LiNbO3-type ZnTiO3 (space group R3c); rigid-ion Morse (force field); unit cell volume (hexagonal axes): 303.4 Å³; number of atoms in the cell: 30